{"formula": "Ti2O3(TeO3)", "sg": "P1", "xc": "r²SCAN+rVV10", "density [g/cm³]": 4.64, "cohesive energy [eV/atom]": 5.87}
{"formula": "CsRu(SO4)2", "sg": "C2/m", "xc": "HSE06", "calculated least direct gap [eV]": 2.40}
{"formula": "BaMoO3(SeO3)", "sg": "P2_1/c", "xc": "r²SCAN", "field gradient Vzz (Ba) [×10²¹ V/m²]": 4.55, "field gradient's asymmetry (Ba)": 0.64, "quadrupole coupling size (Ba) [MHz]": 26.0, "highest NQR line (Ba) [MHz]": 13.9, "field gradient Vzz (Mo) [×10²¹ V/m²]": 6.82, "field gradient's asymmetry (Mo)": 0.46}
{"formula": "K4BeP2", "sg": "R-3m", "case": "(10-11) surface", "xc": "r²SCAN+rVV10", "surface energy [J/m²]": 0.30}
{"formula": "Th2C3", "sg": "I-43d", "case": "(100) surface", "xc": "r²SCAN", "work function [eV]": 2.46}
{"formula": "Al4RuCo4Ni", "sg": "P4/mmm", "xc": "PET-OMat-S (machine-learned potential)", "bulk modulus [GPa]": 177}
{"formula": "Cu3VTe3S", "sg": "R3m", "xc": "r²SCAN", "powder d [pm/V]": 25.2, "largest d with pump and harmonic polarised alike [pm/V]": 35.4, "Miller ratio [pm/V]": 0.041}
{"formula": "In5Ga2P3As4", "sg": "R3m", "xc": "PET-MAD-S 1.6 (machine-learned potential)", "lowest optical phonon at the zone centre (negative if imaginary) [cm⁻¹]": 28.06, "mean lattice thermal conductivity at 300 K [W/(m K)]": 14.15, "lattice thermal conductivity across the c axis at 300 K [W/(m K)]": 14.68, "lattice thermal conductivity along the c axis at 300 K [W/(m K)]": 13.09, "mean lattice thermal conductivity at 300 K with a single isotope of each element [W/(m K)]": 14.21}
{"formula": "Sr2Pd3AgAl4", "sg": "P-4m2", "xc": "r²SCAN", "remark": "metallic, and in good metals electrons carry most of the heat", "bulk over shear modulus": 3.92, "longitudinal sound speed [km/s]": 4.35, "transverse sound speed [km/s]": 1.90, "mean sound speed [km/s]": 2.14, "Debye temperature [K]": 233, "minimum lattice thermal conductivity [W/(m K)]": 0.60}
{"formula": "WO2F", "sg": "Pc", "xc": "r²SCAN+U", "shear modulus [GPa]": 70.4, "Young's modulus [GPa]": 160, "Poisson ratio": 0.14, "density [g/cm³]": 6.73, "hydrostatic bulk modulus [GPa]": 63.0, "universal anisotropy index": 4.5}
{"formula": "HfPtZn11", "sg": "C2/m", "xc": "r²SCAN", "mean Bader charge (Hf) [e]": 1.52, "mean Bader charge (Pt) [e]": -1.31, "mean Bader charge (Zn) [e]": -0.02}
{"formula": "SrSnSi3O9", "sg": "P-6c2", "case": "V_Sr defect, at the allowed chemical potentials that minimize its formation energy", "xc": "r²SCAN with HSE06 band edges", "remark": "further charges may be stable", "formation energy with Fermi level in mid gap [eV]": 2.58}